Computed values

| crystal | symmetry | case | method | remark | result |
|---|---|---|---|---|---|
| AcCl3 | P63/m, no. 176 | Se_Cl defect | HSE | further charges may be stable | transition level above valence band (0/-1) 2.77 eV; transition level below conduction band (0/-1) 3.60 eV |
| MgSO4·H2O | C2/c, no. 15 | Cl_O defect, 4e Wyckoff site, (x, y, z) = (0, 0.88, 0.25) | DD-RSH-CAM | - | transition level above valence band (+1/-1) 6.18 eV; transition level below conduction band (+1/-1) 4.61 eV |
| Bi2GeO5 | Cmc21, no. 36 | Vac_Ge defect | r2SCAN with HSE06 band edges | - | transition level above valence band (0/-4) 1.93 eV; transition level below conduction band (0/-4) 1.83 eV |
| CuMgP | Pnma, no. 62 | H_i defect | HSE | - | transition level above valence band (+1/0) 0.49 eV; transition level below conduction band (+1/0) 0.00 eV |
| CaAl4S7 | Pmn21 | Al on S's site, site 4b at 0.24 0.82 0.35 | DD-RSH-CAM | further charges may be stable | transition level above valence band (+3/+1) 2.53 eV; transition level below conduction band (+3/+1) 2.96 eV; transition level above valence band (+1/-1) 3.36 eV; transition level below conduction band (+1/-1) 2.14 eV; transition level above valence band (-1/-3) 4.68 eV; transition level below conduction band (-1/-3) 0.81 eV |
| Ga4MgO7 | C2/c, no. 15 | Dy_Mg defect | r2SCAN with HSE06 band edges | 4f levels left out | transition level above valence band (+1/0) 4.47 eV; transition level below conduction band (+1/0) 0.04 eV |
| HfO4Zr | Pc, no. 7 | La_Hf defect, chemically ordered alloy | HSE | - | transition level above valence band (0/-1) 0.73 eV; transition level below conduction band (0/-1) 4.85 eV |
| CaGa3LaS7 | P21, no. 4 | N_S defect, position 2a, x/a = 0.3, y/b = 0.62, z/c = 0.73 | DD-RSH-CAM | further charges may be stable | transition level above valence band (+1/0) 0.68 eV; transition level below conduction band (+1/0) 3.27 eV; transition level above valence band (0/-1) 0.81 eV; transition level below conduction band (0/-1) 3.14 eV |
| BaHfN2 | P4/nmm, no. 129 | K_Ba defect | r2SCAN with HSE06 band edges | - | transition level above valence band (0/-1) 0.02 eV; transition level below conduction band (0/-1) 2.27 eV |
| Ag3Sn2Si3P6 | I-43m | P vacancy | r2SCAN with HSE06 band edges | - | transition level above valence band (0/-1) 0.02 eV; transition level below conduction band (0/-1) 0.49 eV; transition level above valence band (-1/-2) 0.09 eV; transition level below conduction band (-1/-2) 0.42 eV; transition level above valence band (-2/-3) 0.18 eV; transition level below conduction band (-2/-3) 0.33 eV |
| GeO5Pb3 | P21, no. 4 | Vac_O defect, position 2a, x/a = 0.12, y/b = 0.69, z/c = 0.89 | r2SCAN with HSE06 band edges | - | transition level above valence band (-1/-2) 3.14 eV; transition level below conduction band (-1/-2) 0.16 eV |
| Mg6O8Zr | Fm-3m, no. 225 | H_i defect | r2SCAN with HSE06 band edges | The perfect crystal gains by a distortion that a defect or a carrier set off in another calculation, so it is probably unstable at 0 K, and these numbers are for the undistorted form | transition level above valence band (+1/0) 4.79 eV; transition level below conduction band (+1/0) 1.43 eV |
| A-type O3Y2 | - | Vac_O defect, position 1a, x/a = 0, y/b = 0, z/c = 0 | r2SCAN with HSE06 band edges | further charges may be stable | transition level above valence band (+2/0) 4.27 eV; transition level below conduction band (+2/0) 1.48 eV |
| double perovskite NdO6Sr2Ta | - | H_i defect | r2SCAN with HSE06 band edges | 4f levels left out | transition level above valence band (+1/-1) 4.03 eV; transition level below conduction band (+1/-1) 1.24 eV |
| CuEr3S7Sn | P63, no. 173 | Mg_Er defect | HSE | further charges may be stable; 4f levels left out | transition level above valence band (+1/0) 0.25 eV; transition level below conduction band (+1/0) 2.24 eV; transition level above valence band (0/-1) 0.49 eV; transition level below conduction band (0/-1) 1.99 eV |
| orthorhombic N5Ta3 | - | Cl_N defect, crystallographic site 8f, atomic coordinates (0, 0.05, 0.12) | HSE | further charges may be stable | transition level above valence band (+2/+1) 2.22 eV; transition level below conduction band (+2/+1) 0.01 eV; transition level above valence band (+1/0) 2.24 eV; transition level below conduction band (+1/0) 0.00 eV |
| clinoenstatite (MgSiO3) | P21/c | Al on Si's site, site 4e at 0.05 0.16 0.82 | HSE | - | transition level above valence band (0/-1) 1.35 eV; transition level below conduction band (0/-1) 5.39 eV |
| o'-P2O5 | Pnma | C on O's site, site 8d at 0.13 0.0 0.29 | HSE | - | transition level above valence band (-1/-2) 5.21 eV; transition level below conduction band (-1/-2) 2.22 eV |
| O11P2W2 | Pnma, no. 62 | F_O defect, on the 4c site with fractional coordinates (0.49, 0.25, 0.11) | HSE | further charges may be stable | transition level above valence band (+1/0) 3.24 eV; transition level below conduction band (+1/0) 0.72 eV |
| LaSb5O12 | R-3m | N on O's site, site 18h at 0.13 0.87 0.72 | r2SCAN with HSE06 band edges | - | transition level above valence band (0/-1) 2.09 eV; transition level below conduction band (0/-1) 2.61 eV |
| WSeS | P-6m2 | F on S's site | r2SCAN+rVV10 with HSE06 band edges | - | transition level above valence band (+1/0) 0.38 eV; transition level below conduction band (+1/0) 0.80 eV |
| ScInSe2 | R3m | Mg on Sc's site | r2SCAN+rVV10 with HSE06 band edges | - | transition level above valence band (0/-1) 0.00 eV; transition level below conduction band (0/-1) 0.39 eV |
| MgSiAsP | I212121 | Nb on Si's site | r2SCAN with HSE06 band edges | - | transition level above valence band (+1/0) 0.88 eV; transition level below conduction band (+1/0) 1.02 eV; transition level above valence band (0/-1) 1.77 eV; transition level below conduction band (0/-1) 0.12 eV |
| alpha-GeTe | R3m | Sb on Te's site | r2SCAN+rVV10 with HSE06 band edges | - | transition level above valence band (0/-1) 0.00 eV; transition level below conduction band (0/-1) 0.72 eV |
| AlCuSe4Sn | I-4, no. 82 | Cu_Sn defect | HSE | further charges may be stable | transition level above valence band (0/-1) 0.41 eV; transition level below conduction band (0/-1) 1.18 eV; transition level above valence band (-1/-2) 0.95 eV; transition level below conduction band (-1/-2) 0.64 eV |
| a-InGaZnO (atomic ratio In:Ga:Zn:O = 14.3:14.3:14.3:57.1) | - | C_i defect, mean value for the sites sampled | HSE | this method failed its lab check; a learned potential made the glass; only 3 of 6 sites gave a value; often metastable | transition level above valence band (-1/-2) 3.43 eV; transition level below conduction band (-1/-2) -0.73 eV; transition level above valence band (-2/-3) 3.83 eV; transition level below conduction band (-2/-3) -1.07 eV |
| K3NaO6Th2 | C2/c, no. 15 | N_O defect, crystallographic site 8f, atomic coordinates (0.15, 0.27, 0.65) | r2SCAN with HSE06 band edges | - | transition level above valence band (+1/0) 1.20 eV; transition level below conduction band (+1/0) 4.06 eV; transition level above valence band (0/-1) 2.56 eV; transition level below conduction band (0/-1) 2.71 eV |
| Ca4O5Sr | C2/m, no. 12 | N_O defect, on the 2c site with fractional coordinates (0, 0, 0.5) | HSE | - | transition level above valence band (+2/+1) 0.75 eV; transition level below conduction band (+2/+1) 4.41 eV; transition level above valence band (+1/0) 1.07 eV; transition level below conduction band (+1/0) 4.09 eV; transition level above valence band (0/-1) 2.42 eV; transition level below conduction band (0/-1) 2.74 eV |
| AlGaP2 | P-4m2, no. 115 | Si_Ga defect | r2SCAN with HSE06 band edges | - | transition level above valence band (+1/0) 2.22 eV; transition level below conduction band (+1/0) 0.06 eV |
| GeHf3O8 | P-43m, no. 215 | Cr_Hf defect | HSE | - | transition level above valence band (+2/+1) 0.52 eV; transition level below conduction band (+2/+1) 5.58 eV; transition level above valence band (+1/0) 1.20 eV; transition level below conduction band (+1/0) 4.91 eV; transition level above valence band (0/-1) 1.79 eV; transition level below conduction band (0/-1) 4.32 eV |
| CdSe2Zn | I-42d, no. 122 | Vac_Cd defect | HSE | further charges may be stable | transition level above valence band (+2/0) 0.46 eV; transition level below conduction band (+2/0) 1.44 eV; transition level above valence band (0/-2) 0.73 eV; transition level below conduction band (0/-2) 1.17 eV |
| La4O8Si | Pnma, no. 62 | P_Si defect | DD-RSH-CAM | - | transition level above valence band (+1/-1) 5.62 eV; transition level below conduction band (+1/-1) 1.44 eV |